Computed values

## CaSm2Ni2 [R-3m, #166], element: Ca
PBEsol, harmonic results
1D u_rms (Ca, 298 K, PBEsol): 0.145 Å